{"formula": "KRh₂P₂", "sg": "No. 139", "xc": "PET-OMAD-S (machine-learned potential)", "unit-cell volume (10 atoms) [Å³]": 194.1, "volume per atom [Å³]": 19.41}
{"formula": "MgGeSSe", "sg": "No. 160", "xc": "PET-MAD-S 1.6 (machine-learned potential)", "conventional cell volume (hexagonal axes) [Å³]": 247.2, "number of atoms in the cell": 12}
{"formula": "MgSnPAs", "sg": "I212121", "xc": "WC", "cell volume V [Å³]": 417.3, "number of formula units Z": 4}
{"formula": "Ra₂BaSr₃Se₆", "sg": "No. 8", "xc": "DFT (PBEsol)", "remark": "doubtful: it relaxed to a cell whose proportions differ from the given one's by over 8%", "unit cell volume [Å³]": 801.5, "number of atoms in the cell": 24}
{"formula": "ZrMoW₂N₂", "sg": "No. 38", "xc": "r2SCAN+SOC", "cell volume (Z = 2) [Å³]": 158.4, "volume per atom [Å³]": 13.20}
{"formula": "Li₃ScBi₂", "sg": "No. 164", "xc": "r2SCAN meta-GGA", "cell volume (6 atoms) [Å³]": 126.6}
{"formula": "alpha-Sn", "xc": "optB88-vdW", "unit cell volume (8 atoms) [Å³]": 299.4}
{"formula": "TiO₂", "sg": "No. 180", "xc": "Buckingham (force field)", "volume of the unit cell (9 atoms) [Å³]": 192.6}
{"formula": "CaBeZn₂O₄", "sg": "No. 121", "xc": "SevenNet-l3i5 (machine-learned potential)", "unit cell volume [Å³]": 180.3, "number of formula units Z": 2}
{"formula": "NbCu", "sg": "No. 123", "xc": "HSE06 hybrid DFT", "unit cell volume (Z = 1) [Å³]": 29.75, "volume per atom [Å³]": 14.87}
{"formula": "TaOBr3", "sg": "P21/m", "xc": "r2SCAN meta-GGA", "unit cell volume [Å³]": 685.0, "number of atoms in the cell": 20}
{"formula": "ε1-Cu₃Ge", "sg": "No. 59", "xc": "DFT (PBEsol)", "unit cell volume [Å³]": 98.02, "number of formula units Z": 2, "volume per atom [Å³]": 12.25}